Compound, Symmetry, System, Method, Remark, Result
(100) Y2CuO4 surface, "Cmce, no. 64", "top layer half a layer of CuO2, then Y, from the bulk band edges", r²SCAN, -, surface electron affinity χ 5.38 eV
Ti3Sn7O20, Cmmm, -, r²SCAN, without LO-TO splitting, top zone-centre optical mode 773 cm⁻¹
RhCo3Al4, "P4/mmm, no. 123", +2.25% [001] uniaxial strain, SOGGA, "doubtful: the k-mesh, or the interpolation on it, may be too coarse", density of electronic states g(E) within roughly 0.2 eV on either side of the Fermi level 0.518 states/eV per atom
CaCu5In2, "Immm, no. 71", -, r²SCAN, -, electric field gradient V_zz at Ca 2.40 ×10²¹ V/m²; asymmetry parameter of the electric field gradient at Ca 0.25; absolute value of the nuclear quadrupole coupling constant of calcium 2.37 MHz; highest Ca NQR frequency 0.504 MHz; electric field gradient V_zz at In -13.2 ×10²¹ V/m²; asymmetry parameter of the electric field gradient at In 0.20
Ba6La2Al4O15, "P2/c, no. 13", -, r²SCAN, -, energy above the ground-state hull 0.0 meV/atom; atomisation energy per atom 6.12 eV/atom; calculated density 5.37 g cm⁻³
CaLaMnMoO6, "Pc, no. 7", -, HSE06, -, calculated VBM–CBM gap 1.89 eV
Rh2In3Sn, "Fmm2, no. 42", -, r²SCAN, -, volume per atom 19.8 A^3/atom
C20H12Cd3N14S6, "P-1, no. 2", -, r2SCAN+rVV10, -, hole mass 16° off the (010) normal 6.9 mₑ; hole band mass in a direction inclined at 16° to [100] 31 mₑ
Ru2Ge3, "Pbcn, no. 60", -, r2SCAN+SOC, "The undoped crystal's own electrons and holes change the coefficient by 10 μV/K or more up to 10¹⁸ per cm³ at 600 K and up to 10¹⁹ at 900 K, and the second set's often at heavier doping and lower temperature too. Those values hang on the gap, and on giving electrons and holes the same relaxation time. In the DFT code and without spin-orbit coupling, HSE06 gives these bands a gap of 0.87 eV", undoped electrical conductivity over relaxation time along the c axis at 300 K 7.2e-05 ×10¹⁸ per Ω m s; undoped electrical conductivity over relaxation time along the c axis at 600 K 0.031 ×10¹⁸ per Ω m s; undoped electrical conductivity over relaxation time along the c axis at 900 K 0.28 ×10¹⁸ per Ω m s
Fe4Ni15Sn, P4/mmm, -, r2SCAN+SOC, -, spin magnetization 1.15 T
C15H19NO, "P-1, no. 2", -, r2SCAN+rVV10, -, C45 -0.4 GPa; C46 0.8 GPa; C56 -0.3 GPa
Mg6Zn5Ga, Cmmm, -, r²SCAN, -, "bare Drude plasma energy 8.19 eV; minimum principal-axis bare plasma energy ħω_p,min 8.11 eV; position of the lowest plasmon resonance 12.06 eV; −ε′/ε″ (633 nm) 3.4; solar absorptance α_s (opaque) 13 %; T_vis of a 10 nm film 27 %"
BaSrPdF6, "Aea2, no. 41", evaluated at temperature T = 300 K, r²SCAN, -, median mean free path (MFP) of heat-conducting phonons 15 nm; median phonon group velocity (heat-carrying modes) 2.0 km/s; τ_median of heat-conducting phonons 6.7 ps
In3AlP4, P-43m, interstitial P, HSE06, -, (3+/+) charge transition level above the VBM 0.10 eV; (3+/+) charge transition level below the CBM 1.91 eV; (+/0) charge transition level above the VBM 1.18 eV; (+/0) charge transition level below the CBM 0.82 eV; (0/-) charge transition level above the VBM 1.50 eV; (0/-) charge transition level below the CBM 0.50 eV
Mn2Pd, I4/mmm, -, r²SCAN, -, volume per atom 14.9 A^3/atom
SmBi2O4Cl, "P4/mmm, no. 123", -, r²SCAN, -, static relative permittivity 27.3